Q: What does G0W0@r2SCAN (with r2SCAN's spin-orbit coupling added) give for RbCl3 (R-3m)?
A: The calculated direct QP gap (G₀W₀+SOC) is 5.54 eV and the calculated Eg,dir − Eg (G0W0+SOC) is 0.22 eV.